Computed values

compound  symmetry  method  result
LaCo2BO6  R32  MACE-MPA-0 (machine-learned potential)  cell volume V (hexagonal axes, 30 atoms) 326.6 Å³
ThBe₁₃  Fm-3c  r²SCAN  cell volume V (Z = 8) 1110 Å³; volume per atom 9.910 Å³
Ag₁₂Sn₂BiAs  I4/mmm  r²SCAN  cell volume V 606.3 Å³; number of atoms in the cell 32
xanthiosite (Ni3(AsO4)2)  P21/c  r2SCAN+U  cell volume V (52 atoms) 563.7 Å³; volume per atom 10.84 Å³